Calculated properties

| crystal | symmetry | system | observed | method | remark | result |
|---|---|---|---|---|---|---|
| monoclinic ordered Mg0.5Cd0.5GeO3 | C2/c | - | - | DFT-r2SCAN | - | closest Ge–O contact distance 1.70 Å; closest Mg–O contact distance 1.99 Å; closest Cd–O contact distance 2.24 Å |
| orthorhombic BaPdS2 | Cmcm | lanthanum dopant on a barium site (La_Ba), in the growth that favours it most | - | r2SCAN+rVV10 with HSE06 band edges | further charges may be stable | formation energy at the VBM for charge state +1 -0.21 eV |
| monoclinic C5H7Br3N2 | P2_1/c | - | - | r2SCAN+rVV10 shifted to the HSE06 gap | - | principal refractive index at 589 nm (36° from a) 1.73; refractive index at 589 nm for light polarized along b 1.83; n(589 nm) at 50° from c 1.95 |
| triclinic vanadium(IV) oxide (VO2) | P-1 | - | VO2 (P21/c): density = 4.65 g/cm³ (specific gravity) | DFT-HSE06 | - | computed smallest valence-to-conduction band separation at the same k-point 2.27 eV; mass density 4.04 g/cm3; energy relative to competing phases -37 meV/atom |